First-principles data

At the r²SCAN level, Mg2Ir2B (Immm) shows a perceptual lightness L* of 66, a color coordinate a* of 2, a color parameter b* of 5 and a CIELAB chroma of 6.

At the r²SCAN level, intermetallic Y4Zn3Sn (R-3m, #166) shows a density of states N(E) averaged over approximately EF ± 0.2 eV of 0.636 states/eV per atom.

At the r²SCAN level, a neutral nitrogen vacancy in scandium zinc nitride (Sc3ZnN) (Pm-3m, #221) (N-rich regime) shows a formation energy of 4.99 eV.

At the r2SCAN+rVV10 shifted to the HSE06 gap level, sodium lead bromide (Na2PbBr4) (Cmmm, #65) shows a refractive index na at 589 nm of 2.00, an index of refraction for b-polarized light (589 nm) of 2.00 and an index of refraction for c-polarized light (589 nm) of 2.02.

According to r²SCAN, intermetallic Ba4Mg3In2 (C2/m, #12) has a ρλ product along the least favorable axis of 73.2 ×10⁻¹⁶ Ω m² and a spin polarisation of the current of 0.0 %.

At the r²SCAN level, intermetallic Ho4RhIn (F-43m, #216) shows a R(450 nm) of 57 %, a R(550 nm) of 49 %, a R(633 nm) of 45 % and a R(650 nm) of 47 %.

At the r²SCAN level, LaMg3In4 (P4/mmm) shows a width of the energy range where the principal components of Re ε differ in sign of 0.00 eV and a mean interband ε″ (800–2500 nm) of 69.

According to r²SCAN, a selenium-for-oxygen substitution in Sc4La2Ge3O2 (I4/mmm, #139) (1 of 6 replaced) has a substitution energy of 4.95 eV.

According to r2SCAN+SOC, holes in Tl2PdSe2 (Pbam) (remark: The undoped crystal's own electrons and holes change the coefficient by 10 μV/K or more up to 10²⁰ per cm³ at 300 K, up to 10²⁰ at 600 K and up to 10²¹ at 900 K, and the second set's often at heavier doping and lower temperature too. Those values, of which some even have their sign reversed, hang on the overlap, and on giving electrons and holes the same relaxation time. r2SCAN can close a real gap. HSE06 gives these bands a gap of 0.11 eV) has a thermopower S with 1e+18 carriers/cm³ at 900 K of -50 μV K⁻¹, a thermopower S with 1e+19 carriers/cm³ at 900 K of -48 μV K⁻¹, a thermopower S with 1e+20 carriers/cm³ at 900 K of -30 μV K⁻¹ and a thermopower S with 1e+21 carriers/cm³ at 900 K of 69 μV K⁻¹.

According to r2SCAN+SOC, free carriers (electrons) in LBO (LiB3O5) (Pna21, #33) has a thermopower S with 1e+18 carriers/cm³ at 900 K of -751 μV K⁻¹, a thermopower S with 1e+19 carriers/cm³ at 900 K of -553 μV K⁻¹, a thermopower S with 1e+20 carriers/cm³ at 900 K of -358 μV K⁻¹ and a thermopower S with 1e+21 carriers/cm³ at 900 K of -177 μV K⁻¹.

At the r²SCAN level, SrOHF (Pmn21, #31) shows an Eg (r2SCAN, no SOC) of 5.27 eV.

According to r2SCAN+rVV10, CsLaGe2Br8 (P-1) has a ΔHf of -1.32 eV per atom.

At the PET-OMAD-S (machine-learned potential) level, Ir2CuAl4 (R-3m) (+2.25% shear strain between [1-100] and [11-20]) shows a lowest optical-branch frequency at the BZ center (negative for an imaginary mode) of 63.77 cm⁻¹.

According to r2SCAN+rVV10 and r2SCAN, RbGeI3 (P212121, #19) (remark: signs depend on the cell's orientation) has a piezoelectric matrix element d14 (strain-charge form) of 11.7 pC/N, a piezoelectric matrix element d25 (strain-charge form) of 0.0 pC/N and a piezoelectric matrix element d36 (strain-charge form) of -2.7 pC/N.

At the r2SCAN+rVV10 level, manganese rhodium sulfide (Mn2Rh2S5) (Pbcn, #60) shows a mass per unit volume of 5.01 g/cm³, an energy relative to the most stable decomposition products of 58 meV per atom and an E_coh per atom of 4.56 eV per atom.

At the r²SCAN level, ThNCl (P4/nmm, #129) shows an energy above hull (E_hull) of 0.0 meV per atom, an E_coh per atom of 6.45 eV per atom, a mass per unit volume of 7.98 g/cm³ and a ΔEf with SOC of -2.435 eV per atom.

According to PBEsol, nickel platinum germanide (NiPt2Ge2) (P4/mbm, #127) (5 GPa) has a theoretical energy gap of 0.00 eV.

At the r2SCAN with HSE06 band edges level, a magnesium-for-copper substitution in nowackiite (Zn3Cu6As4S12) (9b position, fractional coordinates 0.04, 0.59, 0) (remark: further charges may be stable) shows a (−1/+1) charge transition level above the VBM of 1.01 eV and a (−1/+1) charge transition level below the CBM of 0.63 eV.

At the r2SCAN with HSE06 band edges level, an oxygen self-interstitial in ordered Hf0.75Zr0.25O2 (P-1, #2) shows a 0–0 transition energy for electron capture starting from charge state 0 of 2.96 eV and a classical ΔEb for nonradiative electron capture at charge 0 of 0.00 eV.

According to r²SCAN, cerium rhodium germanide (CeRhGe) (Pnma, #62) has a bare conduction-electron plasma energy Ep of 0.97 eV, a minimum unscreened plasma energy over polarizations of 0.84 eV, a lowest plasmon frequency of 14.63 eV, a solar absorptance αs (opaque) of 47 %, a T_vis of a 10 nm film of 24 % and a width of the energy range where the principal components of Re ε differ in sign of 0.00 eV.

According to PBEsol, Sb2GaP3 (Immm, #71) has a theoretical energy gap of 0.00 eV.

According to r2SCAN+rVV10, GeI3Cl (Pmn21) has a Vzz(Ge) of 1.13 ×10²¹ V/m², a Ge-site field-gradient asymmetry parameter of 0.32, a magnitude of CQ(Ge) of 5.35 MHz, a highest ν_NQR(Ge) of 0.884 MHz, a Vzz(Cl) of 25.0 ×10²¹ V/m² and a Cl-site field-gradient asymmetry parameter of 0.05.

At the Meep, on r2SCAN level, zirconium iron germanide (Zr2Fe3Ge) (P63/mmc, #194) shows an extinction ratio of the wire-grid polariser at a wavelength of 365 nm of 29.9 dB and an optical transmission through the wire-grid polarizer (WGP) at 365 nm of 66 %.

At the PET-OMat-S (machine-learned potential) level, cadmium iron mercury telluride (Cd2FeHgTe4) (Pmm2, #25) (ε_[010] = +0.75%, uniaxial) shows an atomic volume of 34.5 Å3/atom.